compound; space group; method; result
Y6AsPS4; C2/m; r2SCAN+D3(BJ); "conventional cell volume (24 atoms) 520.5 Å³; volume per atom 21.69 Å³"
B4P2BiSb; P3m1; DFT (r2SCAN); "conventional cell volume (Z = 1) 122.9 Å³; volume per atom 15.37 Å³"
Y2ScRh3; P4/mmm; PET-OMAD-S (machine-learned potential); "conventional cell volume 109.3 Å³; number of atoms in the cell 6"
sulvanite Cu3NbS4; P-43m; DFT (PBEsol); conventional cell volume (8 atoms) 159.7 Å³
NaCoGeO4; P-6; DFT (r2SCAN); conventional cell volume (Z = 3) 195.3 Å³
In2GaN3; I-4m2; DFT (PBE); conventional cell volume (Z = 2) 174.7 Å³
ordered AlP0.5As0.5; Pmc21; DFT (r2SCAN); "conventional cell volume (8 atoms) 173.1 Å³; volume per atom 21.64 Å³"
TiVSi4; F222; DFT (PBE); "conventional cell volume 322.5 Å³; number of formula units Z 4"
CsK2BO3; Pmmn; DFT (r2SCAN); "conventional cell volume (14 atoms) 255.9 Å³; volume per atom 18.28 Å³"
CrMnRh6; P4/mmm; DFT (r2SCAN); "conventional cell volume 109.3 Å³; number of formula units Z 1"
ThUO2N2; R-3m; r2SCAN+rVV10; conventional cell volume (hexagonal axes, 18 atoms) 243.2 Å³
Ge2HfN4; Cc; SevenNet-0 (machine-learned potential); "conventional cell volume (28 atoms) 339.4 Å³; volume per atom 12.12 Å³"